When Sn2Hg2STe3 (space group Pmmm, no. 47) is calculated with GAM, the unit-cell volume is 257.1 Å³ and the number of formula units Z is 1.
We ran GFN1-xTB (tight binding) on CSi3 (space group P3m1, no. 156) and found that its unit-cell volume is 65.13 Å³ and its number of atoms in the cell is 4.
We ran r²SCAN on Ga5Ru3La2 (space group Ibam, no. 72) and found that its unit-cell volume is 756.4 Å³ and its number of atoms in the cell is 40.
We ran LDA on Ag4I3Cl (space group Pm-3m, no. 221) and found that its unit-cell volume is 194.4 Å³ and its number of atoms in the cell is 8.
We ran r²SCAN on SnZn5Sc6 (space group Cmmm, no. 65) and found that its unit-cell volume is 459.3 Å³ and its number of formula units Z is 2.
We ran r²SCAN on Be2SiC2 (space group P-4m2, no. 115) and found that its unit-cell volume (35 atoms) is 285.9 Å³ and its volume per atom is 8.170 Å³.
When Nb4Ca3NaO12 (space group Pm, no. 6) is calculated with r²SCAN, the unit-cell volume (Z = 1) is 242.2 Å³.
We ran HSE06 on half-Heusler lithium magnesium nitride and found that its unit-cell volume is 121.2 Å³ and its number of atoms in the cell is 12.